Calculated properties

## LiAu2Al (#225)
DFT-PBEsol results
unit cell volume (Z = 4): 242.3 Å³

## CuRh2Al (Fm-3m)
DFT (LDA) results
unit cell volume: 200.1 Å³
number of atoms in the cell: 16